Calculated properties

Compound  Space group  Method  Eg (r2SCAN+SOC) [eV]
C10H14BrN3O2  Cc  r²SCAN+SOC  2.86